First-principles data

* Mg4In3Ga2, (110) film, about 8 Å thick (on the ordered crystal's own axes), with Cd for the outermost In: PBEsol density of states within about 0.2 eV of the Fermi level 0.382 states/eV per atom
* Co2PtNi4 [Imm2]: PBEsol density of states within about 0.2 eV of the Fermi level 1.159 states/eV per atom, spin polarisation near the Fermi level -71.10 %, largest spin moment on one atom 1.797 μB
* lanthanum cobalt germanide (LaCoGe$_3$) [I4mm], +2% biaxial strain in the (001) plane, other dimensions held: r²SCAN-L density of states within about 0.2 eV of the Fermi level 0.409 states/eV per atom
* intermetallic La$_2$Ni$_2$Ga [Immm]: HISS density of states within about 0.2 eV of the Fermi level 0.480 states/eV per atom
* ordered Hf$_{0.5}$Ti$_{1.5}$CN [I4/mmm]: r²SCAN+D3(BJ) density of states within about 0.2 eV of the Fermi level 0.307 states/eV per atom
* palladium nickel boride (PdNi$_2$B) [Cmcm], +1% biaxial strain in the (001) plane: r2SCAN density of states within about 0.2 eV of the Fermi level 0.608 states/eV per atom, energy relative to the unstrained cell 1.321 meV/atom, mean in-plane stress, positive in tension 1.981 GPa
* intermetallic LaCu$_2$Ga$_3$ [P6/mmm], +1.6% biaxial strain in the (10-10) plane: optB88-vdW density of states within about 0.2 eV of the Fermi level 0.334 states/eV per atom, energy relative to the unstrained cell 4.074 meV/atom, mean in-plane stress, positive in tension 2.282 GPa
* RuPtCuAl3 [Amm2]: HSE06 density of states within about 0.2 eV of the Fermi level 0.390 states/eV per atom
* titanium niobium carbide (TiNbC$_2$) [P4/mmm], (110) face, 4.4 Å film: PBEsol density of states within about 0.2 eV of the Fermi level 0.381 states/eV per atom
* Sc2N [P63mc]: HSE12 density of states within about 0.2 eV of the Fermi level 0.448 states/eV per atom
* sodium barium zirconium oxide (NaBaZr$_2$O$_6$) [P4/mmm], on the lattice of NaBaNb2O6: PBEsol density of states within about 0.2 eV of the Fermi level 0.707 states/eV per atom
* In$_2$Al$_2$NSb$_3$ [P3m1]: PBEsol density of states within about 0.2 eV of the Fermi level 0.164 states/eV per atom, shear modulus (Hill average) 20.72 GPa, Young's modulus (Hill average) 55.21 GPa, elastic constant C11 78.06 GPa, elastic constant C12 43.14 GPa, elastic constant C13 35.92 GPa
* iron silicide (Fe$_3$Si) [Fm$\bar{3}$m], -2.4% uniaxial strain along [001]: HISS density of states within about 0.2 eV of the Fermi level 0.230 states/eV per atom, spin polarisation near the Fermi level -6.84 %, largest spin moment on one atom 2.986 μB; vs measured: unstrained Fe3Si (D0_3 (AlFe3 type), Fm-3m): ordered moment 2.2 μB (for Fe, 0 K, C site)
* intermetallic HfPtNiZn [F$\bar{4}$3m], +2% biaxial strain in the (111) plane: PBEsol density of states within about 0.2 eV of the Fermi level 0.569 states/eV per atom, mean Fermi velocity 5.078 10⁵ m/s, energy relative to the unstrained cell 9.853 meV/atom, mean in-plane stress, positive in tension 5.303 GPa
* ordered In$_{0.5}$Al$_{1.5}$NAs [P3m1], +1% biaxial strain in the (11-20) plane: vdW-DF2 density of states within about 0.2 eV of the Fermi level 0.093 states/eV per atom, energy relative to the unstrained cell 1.345 meV/atom, mean in-plane stress, positive in tension 1.141 GPa
* Sr2ScZrO6 [P21/c], (010) surface, 5.8 Å film: HSE06 density of states within about 0.2 eV of the Fermi level 0.744 states/eV per atom
* Cd2La2Sb2N [I4/mmm], on the lattice of Mg2La2Sb2N: r²SCAN+D3(BJ) density of states within about 0.2 eV of the Fermi level 0.365 states/eV per atom
* β-TiIr [Pm$\bar{3}$m], at 4 GPa: LDA density of states within about 0.2 eV of the Fermi level 1.712 states/eV per atom
* (10$\bar{1}$0)-oriented intermetallic BaCu$_2$Al surface [R$\bar{3}$m], 3.7 Å film: PBEsol density of states within about 0.2 eV of the Fermi level 0.604 states/eV per atom
* L21 ScPt$_2$In: PBEsol density of states within about 0.2 eV of the Fermi level 0.450 states/eV per atom, mean Fermi velocity 7.494 10⁵ m/s
* scandium antimonide (ScSb) [P4/mmm]: optB86b-vdW density of states within about 0.2 eV of the Fermi level 1.336 states/eV per atom, mean Fermi velocity 2.942 10⁵ m/s
* intermetallic ScLa [P$\bar{3}$m1]: r²SCAN-L density of states within about 0.2 eV of the Fermi level 1.640 states/eV per atom, mean Fermi velocity 1.976 10⁵ m/s
* yttrium cobalt germanide (Y$_2$Co$_3$Ge) [P6$_3$/mmc], (10$\bar{1}$0) face, 13.4 Å film: HSE06 density of states within about 0.2 eV of the Fermi level 0.289 states/eV per atom, spin polarisation near the Fermi level 33.56 %, largest spin moment on one atom 1.884 μB
* MoPdTe4 [Cm]: r²SCAN+rVV10 density of states within about 0.2 eV of the Fermi level 0.484 states/eV per atom
* CoNi3 [I4/mmm]: PBEsol density of states within about 0.2 eV of the Fermi level 1.277 states/eV per atom, mean Fermi velocity 2.585 10⁵ m/s, spin polarisation near the Fermi level -74.27 %, shear modulus (Hill average) 118.0 GPa, Young's modulus (Hill average) 302.9 GPa, elastic constant C11 327.6 GPa
* Sc4PSe3 [Pm-3m], +2% biaxial strain in the (111) plane: r2SCAN (remark: doubtful) density of states within about 0.2 eV of the Fermi level 0.492 states/eV per atom
* intermetallic Pd$_5$AuIn$_4$ [P4/mmm], +3% biaxial strain in the (100) plane: r2SCAN density of states within about 0.2 eV of the Fermi level 0.331 states/eV per atom, energy relative to the unstrained cell 8.270 meV/atom, mean in-plane stress, positive in tension 2.810 GPa
* PtNO$_2$F$_6$ [Cmmm], -1.6% uniaxial strain along [010]: rev-vdW-DF2 density of states within about 0.2 eV of the Fermi level 0.706 states/eV per atom, spin polarisation near the Fermi level -71.51 %, largest spin moment on one atom 0.454 μB, energy relative to the unstrained cell 0.558 meV/atom, uniaxial stress, positive in tension -0.578 GPa
* In$_2$Al$_3$N$_4$Sb [Cm]: SCAN density of states within about 0.2 eV of the Fermi level 0.160 states/eV per atom
* VMo3Ga2C2 [P3m1]: SG4 density of states within about 0.2 eV of the Fermi level 0.674 states/eV per atom
* PtSbTe [Pmn21]: HISS density of states within about 0.2 eV of the Fermi level 0.420 states/eV per atom
* ordered Zr$_{0.5}$Ti$_{0.5}$PdCuAl [P$\bar{4}$m2]: HSE06 density of states within about 0.2 eV of the Fermi level 0.315 states/eV per atom